DFT results

SevenNet-l3i5 (machine-learned potential) run on hexagonal-diamond germanium in P63/mmc finished: unit cell volume = 95.57 Å³, number of atoms in the cell = 4
GGA-PBEsol run on Ba2Pt3CuSn4 in P-4m2 finished: unit cell volume = 234.6 Å³, number of formula units Z = 1
PET-MAD-S 1.6 (machine-learned potential) run on L11 NiCu in R-3m finished: unit cell volume (hexagonal axes, 6 atoms) = 64.82 Å³
HSEsol+SOC run on Zn2Ga2Sn2Sb5As in C2 finished: volume of the conventional unit cell (24 atoms) = 692.0 Å³
GGA-PBEsol run on ordered Ta0.5Nb0.5Pt in C2/m finished: unit cell volume (16 atoms) = 254.8 Å³
r²SCAN run on KAgCO3 in Pcca finished: unit cell volume (24 atoms) = 344.2 Å³
GGA-PBEsol run on tripotassium hexafluoroaluminate in I4/m finished: unit-cell volume (Z = 2) = 308.4 Å³
r²SCAN+rVV10 run on Sb4Se3 in R-3m finished: unit cell volume (hexagonal axes, Z = 3) = 599.3 Å³
optB86b-vdW run on TmO(OH) in P21/m finished: cell volume V (Z = 2) = 83.52 Å³
r²SCAN run on Na2Mg(CO3)2 in R-3 finished: unit cell volume (hexagonal axes) = 339.9 Å³, number of formula units Z = 3, volume per atom = 10.30 Å³
r²SCAN run on HfZrN2O in I4mm finished: volume of the conventional unit cell (10 atoms) = 174.8 Å³, volume per atom = 17.48 Å³
r²SCAN+rVV10 run on BaAu2SiSe4 in I222 finished: unit cell volume = 431.4 Å³, number of atoms in the cell = 16
GGA-PBE run on Sn2ZrSiO6 in Amm2 finished: unit cell volume = 276.1 Å³, number of formula units Z = 2
PBE+D3(BJ) run on Cd2ZnCl6 in C2/m finished: cell volume V = 429.6 Å³, number of formula units Z = 2, volume per atom = 23.87 Å³
r²SCAN run on half-Heusler MgNiSb in F-43m finished: cell volume V (12 atoms) = 219.4 Å³, volume per atom = 18.28 Å³
HSE06+D3 run on MnTiTe2 in P21/c finished: unit cell volume (16 atoms) = 391.8 Å³, volume per atom = 24.49 Å³
GGA-PBE run on Sc2Fe12GaGe11 in P-6m2 finished: unit cell volume (Z = 1) = 355.4 Å³, volume per atom = 13.67 Å³
PET-OMAD-S (machine-learned potential) run on rock-salt strontium monoselenide finished: volume of the conventional unit cell = 238.0 Å³, number of formula units Z = 4, volume per atom = 29.75 Å³
r²SCAN run on Ta2WC3 in P-3m1 finished: volume of the conventional unit cell = 65.10 Å³, number of formula units Z = 1
r²SCAN run on MgCrRh2 in P4/mmm finished: unit cell volume (Z = 1) = 56.65 Å³
r²SCAN run on CaMnFeHfO6 in P21 finished: conventional cell volume = 216.0 Å³, number of atoms in the cell = 20
PET-OMat-S (machine-learned potential) run on Hf2Si2TeS in P4mm finished: cell volume V = 117.3 Å³, number of formula units Z = 1
GGA-PBE run on lead(II) chromate in P21/c finished: volume of the unit cell = 374.6 Å³, number of atoms in the cell = 24
MACE-MPA-0 (machine-learned potential) run on Ga3AlS6 in R3 finished: conventional cell volume (hexagonal axes) = 556.3 Å³, number of formula units Z = 3, volume per atom = 18.54 Å³
GFN1-xTB (tight binding) run on SnGeSi8 in Cm finished: cell volume = 459.4 Å³, number of formula units Z = 2, volume per atom = 22.97 Å³
r²SCAN+rVV10 run on TlCoS4 in P-1 finished: conventional cell volume = 269.9 Å³, number of formula units Z = 2
PBE0 run on Eu3Sb4S9 in Pnma finished: volume of the conventional unit cell = 1599 Å³, number of atoms in the cell = 64
revPBE+D3 run on NiSO4·H2O in C2/c (remark: D3 may have made this false) finished: unit cell volume = 351.4 Å³, number of atoms in the cell = 36, volume per atom = 9.760 Å³
GGA-PBEsol run on Mn4PtNi5 in C2/m finished: cell volume V (20 atoms) = 238.8 Å³
PET-OMat-S (machine-learned potential) run on Nb5Sb in Cmmm finished: unit cell volume = 224.9 Å³, number of formula units Z = 2
r²SCAN+rVV10 run on ordered HfSe1.5S0.5 in Pmn21 finished: conventional cell volume (12 atoms) = 298.7 Å³
EAM (force field) run on MoAu5 in P-3m1 finished: conventional cell volume (Z = 1) = 103.7 Å³